Simulation summary

Formula & Space group & System & Method & Remark & Heat of solution at saturation [eV] & Change of volume [Å³ per solute atom] \\
\hline
SrAg4Sb2 & R-3m & dilute Al solute & r²SCAN & it replaces Ag & 1.08 & -1.8 \\
NiRhP & P4/nmm & dilute Si solute & r²SCAN & it replaces P & -0.10 & 0.7 \\